First-principles data

crystal	space group	theory	result
Al₄Fe₃Pt	P4/mmm, no. 123	PBEsol	volume of the unit cell 96.73 Å³; number of atoms in the cell 8; volume per atom 12.09 Å³
LaN₃Sc₂	Pm, no. 6	r2SCAN	volume of the unit cell 1182 Å³; number of formula units Z 13; volume per atom 15.16 Å³
CuSb	P6₃/mmc, no. 194	MS2	unit-cell volume 74.64 Å³; number of formula units Z 2
MgNOSc	P4/mmm, no. 123	PBEsol	cell volume V (4 atoms) 41.80 Å³
SrAg4Sb2	R-3m	PET-OMat-S (machine-learned potential)	unit cell volume (hexagonal axes, 21 atoms) 503.4 Å³
Bi₂KO₆Sc	R3, no. 146	r2SCAN	cell volume V (hexagonal axes, Z = 3) 427.8 Å³; volume per atom 14.26 Å³
FeIn₃	P4₂/mnm, no. 136	r2SCAN	cell volume 349.0 Å³; number of formula units Z 4
CdNi₃O₄	Pm3̄n, no. 223	CHGNet 0.3.0 (machine-learned potential)	unit-cell volume 175.5 Å³; number of formula units Z 2
AlNa₃Sb₂	Ibam, no. 72	r²SCAN+rVV10	unit cell volume 661.0 Å³; number of formula units Z 4
Br₂I₂OTlW	C2/m, no. 12	vdW-DF3-opt2	unit cell volume 400.8 Å³; number of formula units Z 2; volume per atom 28.63 Å³
lonsdaleite Ge	-	PBE	unit cell volume 98.42 Å³; number of atoms in the cell 4
Al₂CoNi	P4/mmm, no. 123	PET-OMat-S (machine-learned potential)	conventional cell volume 47.36 Å³; number of atoms in the cell 4
Cu2AlGaS4	I-4	LDA	unit cell volume 283.7 Å³; number of atoms in the cell 16
BaBiMoO₆	P312, no. 149	PET-OMat-S (machine-learned potential)	unit-cell volume (9 atoms) 157.0 Å³
MgMn₆O₂₀Sr₈	P1, no. 1	r²SCAN+U	volume of the unit cell (Z = 1) 451.2 Å³
CaCoRuGe2	I-4m2	LDA	volume of the conventional unit cell (Z = 2) 164.4 Å³